Computed values

The neutral oxygen vacancy in Bi6SbO12 (R-3, #148) was studied in DFT (r2SCAN), where its change of the net moment by a vacancy equals 0.00 μB.
A neutral S vacancy in BaGa2SiS6 (P1) was studied in DFT (r2SCAN), where its change of the net moment by a vacancy equals 0.00 μB.
Within DFT (r2SCAN), the neutral nickel vacancy in NiRuSb6 (Pn-3, #201) is found to have a change of the net moment by a vacancy of 0.00 μB.
The neutral copper vacancy in Cu3Au4Al (I4/mmm, #139) was studied in DFT (r2SCAN), where its change of the net moment by a vacancy equals 0.00 μB.
Within r2SCAN+U, the neutral vanadium vacancy in Magnéli phase V3O5 (P2/c, #13) is found to have a change of the net moment by a vacancy of -5 μB.
The neutral oxygen vacancy in CaAgAsO4 (Pnma, #62) was studied in DFT (r2SCAN), where its change of the net moment by a vacancy equals 0.00 μB.
Within DFT (r2SCAN), the neutral oxygen vacancy in monoclinic CuNb2O6 (P21/c, #14) is found to have a change of the net moment by a vacancy of 0.99 μB.
Within DFT (r2SCAN), the neutral nitrogen vacancy in Hf26Ta2Mo4C19N13 (P4/mmm, #123) is found to have a change of the net moment by a vacancy of 0.00 μB.
Within DFT (r2SCAN), the neutral nitrogen vacancy in Mg3ScN3 (P63/mmc, #194) is found to have a change of the net moment by a vacancy of 1 μB.
The neutral tellurium vacancy in GeSiTe3 (P-31m, #162) was studied in r2SCAN+rVV10, where its change of the net moment by a vacancy equals 0.00 μB.
Within DFT (r2SCAN), the neutral oxygen vacancy in Ag3Ta4O12 (Im-3, #204) is found to have a change of the net moment by a vacancy of -2.25 μB.
Within DFT (r2SCAN), the neutral carbon vacancy in Hf2TiNb4C5 (C2/m, #12) is found to have a change of the net moment by a vacancy of 0.00 μB.
A neutral Pd vacancy in MoPdSi (Pnma) was studied in DFT (r2SCAN), where its change of the net moment by a vacancy equals 0.02 μB.